The phosphorus vacancy in SrCaZnP2 in Cmc21, #36 (4a position with (x, y, z) = (0, 0.42, 0.8)) was studied in r²SCAN with HSE06 band edges (remark: further charges may be stable), where its ZPL (e⁻ capture at q = +2) equals 0.85 eV, its lattice relaxation energy for electron capture by the +2 charge state equals 0.61 eV, its mean phonon energy Eph for capture of an electron by the +2 charge state equals 12 meV, its Huang–Rhys factor S (lower bound, electron capture, q = +2) equals 53.1 and its classical barrier height Eb for radiationless electron capture at defect charge +2 equals 0.02 eV. A lithium antisite on the beryllium site in LiBeN in P21/c, #14 was studied in r²SCAN with HSE06 band edges, where its ZPL (e⁻ capture at q = 0) equals 2.64 eV, its lattice relaxation energy for electron capture by the 0 charge state equals 0.68 eV, its mean phonon energy Eph for capture of an electron by the 0 charge state equals 89 meV, its Huang–Rhys factor S (lower bound, electron capture, q = 0) equals 7.6, its classical barrier height Eb for radiationless electron capture at defect charge 0 equals 1.42 eV and its free-to-bound emission peak (radiative electron capture, initial q = 0) equals 1.96 eV. Interstitial O in Sc2In4O9 in P-3c1 was studied in r²SCAN with HSE06 band edges, where its zero-phonon line energy E_ZPL for capture of a hole by the defect with charge -2 equals 2.43 eV, its lattice relaxation energy for hole capture by the -2 charge state equals 1.11 eV, its ⟨ħω⟩ (h⁺ capture, initial q = -2) equals 37 meV, its Huang–Rhys factor (lower bound) for hole capture in the -2 charge state equals 30.0, its classical hole capture barrier (q = -2) equals 0.39 eV and its PL band maximum ħω_max for radiative capture of a VBM hole in charge state -2 equals 1.32 eV. A nitrogen-on-oxygen substitution in trigonal yttrium oxide sulfide was studied in r²SCAN with HSE06 band edges (remark: further charges may be stable), where its ZPL (e⁻ capture at q = 0) equals 2.98 eV. Within r²SCAN with HSE06 band edges, interstitial F in LiTaF6 in R-3 is found to have a ZPL (e⁻ capture at q = 0) of 5.33 eV, a mean phonon energy Eph for capture of an electron by the 0 charge state of 56 meV, a free-to-bound emission peak (radiative electron capture, initial q = 0) of 3.11 eV and a FWHM at room temperature of the luminescence from electron capture by a centre of charge 0 of 0.93 eV. Within r²SCAN with HSE06 band edges, a hydrogen interstitial in BeSnAsP in I212121, #24 is found to have a ZPL (e⁻ capture at q = 0) of 0.72 eV, a lattice relaxation energy for electron capture by the 0 charge state of 0.29 eV, a mean phonon energy Eph for capture of an electron by the 0 charge state of 76 meV, a classical barrier height Eb for radiationless electron capture at defect charge 0 of 0.16 eV, a free-to-bound emission peak (radiative electron capture, initial q = 0) of 0.43 eV and a FWHM at room temperature of the luminescence from electron capture by a centre of charge 0 of 0.37 eV. Within r²SCAN with HSE06 band edges, a hydrogen interstitial in CaTe2O5 in P21/c, #14 is found to have a zero-phonon line energy E_ZPL for capture of a hole by the defect with charge -1 of 2.90 eV, a lattice relaxation energy for hole capture by the -1 charge state of 1.87 eV, a PL band maximum ħω_max for radiative capture of a VBM hole in charge state -1 of 1.03 eV and a 300 K emission peak width (FWHM) for capture of a VBM hole by the -1 charge state of 0.78 eV. Within HSE06, As on Ga's site in Ga8SbAs7 in F-43m (site 16e at 0.13 0.13 0.13) (remark: further charges may be stable) is found to have a ZPL (e⁻ capture at q = +2) of 0.55 eV, a lattice relaxation energy for electron capture by the +2 charge state of 0.19 eV, a mean phonon energy Eph for capture of an electron by the +2 charge state of 22 meV, a Huang–Rhys factor S (lower bound, electron capture, q = +2) of 8.3, a classical barrier height Eb for radiationless electron capture at defect charge +2 of 0.18 eV and a free-to-bound emission peak (radiative electron capture, initial q = +2) of 0.36 eV. Within r²SCAN with HSE06 band edges, Al on Ti's site in baddeleyite-type TiO2 in P21/c is found to have a ZPL (e⁻ capture at q = 0) of 3.30 eV, a lattice relaxation energy for electron capture by the 0 charge state of 0.70 eV, a mean phonon energy Eph for capture of an electron by the 0 charge state of 67 meV, a Huang–Rhys factor S (lower bound, electron capture, q = 0) of 10.5, a classical barrier height Eb for radiationless electron capture at defect charge 0 of 2.45 eV and a free-to-bound emission peak (radiative electron capture, initial q = 0) of 2.61 eV. The oxygen vacancy in calcium monoaluminate in P21/c, #14 (4e site (0.49, 0.66, 0.56)) was studied in r²SCAN with HSE06 band edges (remark: further charges may be stable), where its zero-phonon line energy E_ZPL for capture of a hole by the defect with charge 0 equals 3.39 eV, its lattice relaxation energy for hole capture by the 0 charge state equals 1.51 eV, its ⟨ħω⟩ (h⁺ capture, initial q = 0) equals 66 meV, its Huang–Rhys factor (lower bound) for hole capture in the 0 charge state equals 22.8, its classical hole capture barrier (q = 0) equals 0.59 eV and its PL band maximum ħω_max for radiative capture of a VBM hole in charge state 0 equals 1.88 eV. The fluorine vacancy in C32H28F6N8O4Zn in P-1, #2 (lattice site 2i, frac. coords [0.5, 1.0, 0.66]) was studied in r²SCAN+rVV10 with HSE06 band edges, where its zero-phonon line energy E_ZPL for capture of a hole by the defect with charge -1 equals 3.76 eV, its lattice relaxation energy for hole capture by the -1 charge state equals 1.04 eV, its ⟨ħω⟩ (h⁺ capture, initial q = -1) equals 123 meV, its classical hole capture barrier (q = -1) equals 1.79 eV, its PL band maximum ħω_max for radiative capture of a VBM hole in charge state -1 equals 2.73 eV and its 300 K emission peak width (FWHM) for capture of a VBM hole by the -1 charge state equals 0.85 eV. Na vacancy in Na2BeB2O5 in C2/c was studied in r²SCAN with HSE06 band edges (remark: further charges may be stable), where its ZPL (e⁻ capture at q = 0) equals 4.69 eV, its lattice relaxation energy for electron capture by the 0 charge state equals 1.65 eV, its mean phonon energy Eph for capture of an electron by the 0 charge state equals 98 meV, its Huang–Rhys factor S (lower bound, electron capture, q = 0) equals 16.9, its classical barrier height Eb for radiationless electron capture at defect charge 0 equals 1.39 eV and its free-to-bound emission peak (radiative electron capture, initial q = 0) equals 3.04 eV. A sulfur antisite on the aluminum site in Ag2Al2SeS3 in C2, #5 was studied in r²SCAN with HSE06 band edges, where its ZPL (e⁻ capture at q = 0) equals 1.66 eV, its lattice relaxation energy for electron capture by the 0 charge state equals 0.53 eV, its mean phonon energy Eph for capture of an electron by the 0 charge state equals 25 meV, its classical barrier height Eb for radiationless electron capture at defect charge 0 equals 0.60 eV, its free-to-bound emission peak (radiative electron capture, initial q = 0) equals 1.13 eV and its FWHM at room temperature of the luminescence from electron capture by a centre of charge 0 equals 0.40 eV. A cobalt-on-gallium substitution in BaGa2Ge2O8 in P21/c, #14 (4e site (0.43, 0.08, 0.73)) was studied in r²SCAN with HSE06 band edges (remark: further charges may be stable), where its ZPL (e⁻ capture at q = +1) equals 3.56 eV, its lattice relaxation energy for electron capture by the +1 charge state equals 0.86 eV, its mean phonon energy Eph for capture of an electron by the +1 charge state equals 82 meV, its Huang–Rhys factor S (lower bound, electron capture, q = +1) equals 10.5, its classical barrier height Eb for radiationless electron capture at defect charge +1 equals 2.13 eV and its free-to-bound emission peak (radiative electron capture, initial q = +1) equals 2.70 eV. Within r²SCAN with HSE06 band edges, the oxygen vacancy in zirconium diphosphate in Pnnm, #58 (8h site at (0.2, 0.93, 0.27)) (remark: further charges may be stable; The perfect crystal gains by a distortion that a defect or a carrier set off in another calculation, so it is probably unstable at 0 K, and these numbers are for the undistorted form) is found to have a ZPL (e⁻ capture at q = +1) of 3.67 eV, a lattice relaxation energy for electron capture by the +1 charge state of 2.34 eV, a mean phonon energy Eph for capture of an electron by the +1 charge state of 71 meV, a classical barrier height Eb for radiationless electron capture at defect charge +1 of 0.19 eV and a FWHM at room temperature of the luminescence from electron capture by a centre of charge +1 of 1.02 eV. Within r²SCAN+rVV10 with HSE06 band edges, the antimony vacancy in KSb in P21/c, #14 (4e site (0.32, 0.6, 0.29)) (remark: further charges may be stable) is found to have a zero-phonon line energy E_ZPL for capture of a hole by the defect with charge -1 of 0.74 eV, a lattice relaxation energy for hole capture by the -1 charge state of 0.19 eV, a ⟨ħω⟩ (h⁺ capture, initial q = -1) of 11 meV, a Huang–Rhys factor (lower bound) for hole capture in the -1 charge state of 17.8, a classical hole capture barrier (q = -1) of 0.39 eV and a PL band maximum ħω_max for radiative capture of a VBM hole in charge state -1 of 0.55 eV. Within r²SCAN with HSE06 band edges, interstitial H in Cu2P7 in C2/m (remark: further charges may be stable) is found to have a zero-phonon line energy E_ZPL for capture of a hole by the defect with charge -1 of 0.68 eV, a lattice relaxation energy for hole capture by the -1 charge state of 0.10 eV, a PL band maximum ħω_max for radiative capture of a VBM hole in charge state -1 of 0.58 eV and a 300 K emission peak width (FWHM) for capture of a VBM hole by the -1 charge state of 0.21 eV. Within r²SCAN with HSE06 band edges, Cl on O's site in AlTaO4 in I41md (site 8b at 0 0.2 0.25) (remark: further charges may be stable) is found to have a zero-phonon line energy E_ZPL for capture of a hole by the defect with charge 0 of 3.55 eV, a lattice relaxation energy for hole capture by the 0 charge state of 1.03 eV, a ⟨ħω⟩ (h⁺ capture, initial q = 0) of 67 meV, a Huang–Rhys factor (lower bound) for hole capture in the 0 charge state of 15.2, a classical hole capture barrier (q = 0) of 1.56 eV and a PL band maximum ħω_max for radiative capture of a VBM hole in charge state 0 of 2.53 eV. Within r²SCAN+rVV10 with HSE06 band edges, P on Se's site in Rb2Se2 in P-62m (site 2e at 0 0 0.3) is found to have a zero-phonon line energy E_ZPL for capture of a hole by the defect with charge -1 of 1.55 eV, a lattice relaxation energy for hole capture by the -1 charge state of 0.52 eV, a ⟨ħω⟩ (h⁺ capture, initial q = -1) of 23 meV, a Huang–Rhys factor (lower bound) for hole capture in the -1 charge state of 22.5, a classical hole capture barrier (q = -1) of 0.51 eV and a PL band maximum ħω_max for radiative capture of a VBM hole in charge state -1 of 1.03 eV. An ytterbium-on-germanium substitution in germanium(IV) sulfide in P42/nmc, #137 was studied in r²SCAN+rVV10 with HSE06 band edges (remark: further charges may be stable), where its ZPL (e⁻ capture at q = 0) equals 1.54 eV, its lattice relaxation energy for electron capture by the 0 charge state equals 0.19 eV, its mean phonon energy Eph for capture of an electron by the 0 charge state equals 27 meV, its Huang–Rhys factor S (lower bound, electron capture, q = 0) equals 7.2, its classical barrier height Eb for radiationless electron capture at defect charge 0 equals 2.35 eV and its free-to-bound emission peak (radiative electron capture, initial q = 0) equals 1.35 eV. Within r²SCAN with HSE06 band edges, interstitial As in luzonite Ga3AlAs4 in P-43m is found to have a zero-phonon line energy E_ZPL for capture of a hole by the defect with charge 0 of 0.90 eV and a lattice relaxation energy for hole capture by the 0 charge state of 0.77 eV. Within r²SCAN with HSE06 band edges, the oxygen vacancy in rhombohedral C3S in R3m, #160 (3a position with (x, y, z) = (0, 0, 0.94)) (remark: further charges may be stable; The perfect crystal gains by a distortion that a defect or a carrier set off in another calculation, so it is probably unstable at 0 K, and these numbers are for the undistorted form) is found to have a zero-phonon line energy E_ZPL for capture of a hole by the defect with charge +1 of 3.55 eV, a lattice relaxation energy for hole capture by the +1 charge state of 1.54 eV, a ⟨ħω⟩ (h⁺ capture, initial q = +1) of 49 meV, a Huang–Rhys factor (lower bound) for hole capture in the +1 charge state of 31.8, a classical hole capture barrier (q = +1) of 0.65 eV and a PL band maximum ħω_max for radiative capture of a VBM hole in charge state +1 of 2.01 eV. Interstitial Pt in PtOF2 in Pca21 was studied in r²SCAN+rVV10 with HSE06 band edges (remark: further charges may be stable), where its ZPL (e⁻ capture at q = +3) equals 1.96 eV, its lattice relaxation energy for electron capture by the +3 charge state equals 0.45 eV, its mean phonon energy Eph for capture of an electron by the +3 charge state equals 29 meV, its Huang–Rhys factor S (lower bound, electron capture, q = +3) equals 15.5, its classical barrier height Eb for radiationless electron capture at defect charge +3 equals 1.24 eV and its free-to-bound emission peak (radiative electron capture, initial q = +3) equals 1.50 eV. An oxygen self-interstitial in α-lanthanum metaborate was studied in r²SCAN with HSE06 band edges (remark: further charges may be stable), where its ZPL (e⁻ capture at q = -1) equals 5.10 eV, its lattice relaxation energy for electron capture by the -1 charge state equals 2.08 eV, its free-to-bound emission peak (radiative electron capture, initial q = -1) equals 3.02 eV and its FWHM at room temperature of the luminescence from electron capture by a centre of charge -1 equals 1.00 eV.